Calculated properties

formula; symmetry; functional; remark; magnetic moment [μB per formula unit]
Rb2VCl3F; Immm; PBEsol; not the ground state; 3.00
Ni3Cu; Pmmm; r2SCAN; -; 1.9
Sr7Ga16PoTe16Se16; P1; HSEsol; -; 0.00
TiMn2; R-3m; r2SCAN; -; 1.8
Y3FeNi2Al3; P-62m; r2SCAN; -; 0.00
NaBaFeF5; I4/mmm; r2SCAN; -; 0.00
BiAsS3; Pnma; HSE06+D3; -; 0.00
Ba2MnWO6; I4/mmm; PBEsol; not the ground state; 4.90